V3WCr4 in P4/mmm, tetragonal
functional: r²SCAN
N(EF): 0.75 per eV per atom

MnTi6S12 in C2/m, monoclinic
functional: r²SCAN
N(EF): 0.38 per eV per atom